Calculated properties

| Formula | Symmetry | System | Theory | Result |
|---|---|---|---|---|
| (120)-oriented B2Co2MoW surface | Pmn2_1 | - | RPBE | energy of nitrogen adsorption with the revised Perdew–Burke–Ernzerhof (RPBE) functional -1.03 eV |
| (111)-oriented cubic Laves phase Ir2La surface | - | slab: large | RPBE | energy of nitrogen adsorption with the revised Perdew–Burke–Ernzerhof (RPBE) functional -0.77 eV; energy of oxygen adsorption with the revised Perdew–Burke–Ernzerhof (RPBE) functional -1.30 eV; RPBE adsorption energy difference E_ads(N) − E_ads(O) 0.53 eV |
| Ho4SiTe3 | Cmmm | (201) surface | RPBE | energy of nitrogen adsorption with the revised Perdew–Burke–Ernzerhof (RPBE) functional -0.81 eV |
| (010)-oriented InLu3Ru2 surface | Cmcm | - | RPBE | energy of nitrogen adsorption with the revised Perdew–Burke–Ernzerhof (RPBE) functional -0.72 eV |